DFT results

At the r2SCAN+rVV10 level, triclinic C16H16N2O2S (space group P-1, no. 2) shows an energy above the ground-state hull of 184 meV per atom, a cohesive energy of the solid of 4.98 eV atom⁻¹ and a D_calc of 1.43 g cm⁻³.

According to r2SCAN+rVV10, rhombohedral MoAuAsS (space group R3m, no. 160) has a mean atomic volume of 17.6 Å³/atom.

According to DFT-r2SCAN, orthorhombic CuNiPtS4 (space group Imma, no. 74) has a net magnetization of 0.14 μB per atom.

According to r2SCAN+rVV10 and r2SCAN, orthorhombic Cs2PtSb2 (space group Cmcm, no. 63) has a band center of the strongest IR absorption of 115 cm⁻¹, an integrated molar absorption coefficient of the strongest IR band of 49.1 km/mol, a sum of infrared (IR) band intensities of 222 km/mol and a highest infrared-active longitudinal optical mode frequency of 216 cm⁻¹.

According to DFT-r2SCAN, rhombohedral LaCoRh2Ga4 (space group R-3m, no. 166) has a calculated energy band gap of 0.00 eV.

At the HSE06+D3 level, hexagonal BaMnO3 (space group P6_3mc, no. 186) shows a local spin moment on Mn of 2.52 μB. Measurements on BaMnO3 (hexagonal, P63/mmc) find an ordered moment of 3 μB (for Mn, 1.8 K).

At the DFT-r2SCAN level, tetragonal HfTiNbGa (space group P4mm, no. 99) shows a near-Fermi-level density of states (DOS, window half-width ≈ 0.2 eV) of 0.954 states/eV per atom and an average electron speed at the Fermi level of 3.645 10⁵ m/s.

According to DFT-r2SCAN, orthorhombic Sr3Ni4Si4 (space group Immm, no. 71) has an Im ε_inter at ħω = 0.5 eV of 73, an Im ε_inter at ħω = 0.75 eV of 38, an Im ε_inter at ħω = 1 eV of 36, an Im ε_inter at ħω = 1.25 eV of 19, an Im ε_inter at ħω = 1.5 eV of 14 and an Im ε_inter at ħω = 2 eV of 11.

According to DFT-r2SCAN, Co3Ni5 (space group Pmm2) has a modulus of rigidity (G) of 86.0 GPa, a tensile modulus of 229 GPa, a lateral contraction ratio ν of 0.33, a D_calc of 9.23 g cm⁻³, a bulk modulus of 223 GPa and a universal anisotropy index A^U of 0.41.

According to DFT-r2SCAN, DyAlO3 (space group Pnma) (at 300 K) has a median free path ℓ of the phonons that carry heat of 94 nm, a median velocity of the phonons responsible for heat conduction of 3.3 km s⁻¹ and a τ_median of heat-conducting phonons of 25 ps.

At the DFT-r2SCAN level, V10Ge3Si3 (space group Fmm2) shows a modulus of rigidity (G) of 123 GPa and a tensile modulus of 292 GPa.

At the TM level, Li substituting for Ge in A15 Nb3Ge (space group Pm-3n) (6.25% Li) (remark: doubtful: the average over energy may be far from the value at the Fermi level itself, and can even change the other way) shows a near-Fermi-level density of states (DOS, window half-width ≈ 0.4 eV) of 1.085 states/eV per atom.